Computed values

Ba2HfZrP4 (P2/m, No. 10) by HSE06 -> mean atomic volume 24.6 Å³ per atom